Calculated properties

AlFeIr₂ [P4/mmm] by r2SCAN meta-GGA -> (ρλ)_max (worst transport axis) 159 ×10⁻¹⁶ Ω m²
Ga₃YZn [I4mm], (100) facet, film thickness 6.2 Å by GGA-PBEsol -> E_surf 1.0 J/m²
C₃H₉IN₆O [P1̄] by r2SCAN+rVV10 -> mean Bader basin volume V_Bader of C 4.5 Å3, mean Bader basin volume V_Bader of H 3.0 Å3, mean Bader basin volume V_Bader of O 20.5 Å3, mean Bader basin volume V_Bader of N 15.6 Å3, mean Bader basin volume V_Bader of I 53.6 Å3
ScTaS4 [P2/m] by HSE06 + SOC -> σ/τ in the direction of maximum conductivity at zero doping and T = 600 K 0.025 ×10¹⁸ per Ω m s, σ/τ in the direction of maximum conductivity at zero doping and T = 900 K 0.48 ×10¹⁸ per Ω m s, second-largest principal value of intrinsic σ/τ at 600 K 0.0093 ×10¹⁸ per Ω m s, second-largest principal value of intrinsic σ/τ at 900 K 0.15 ×10¹⁸ per Ω m s, undoped σ/τ along the least conducting axis at 600 K 0.0035 ×10¹⁸ per Ω m s, undoped σ/τ along the least conducting axis at 900 K 0.074 ×10¹⁸ per Ω m s